ordered BaSb0.5As0.5 [Cmcm, #63] was studied in r2SCAN+rVV10, where its ΔEf equals -1.21 eV per atom.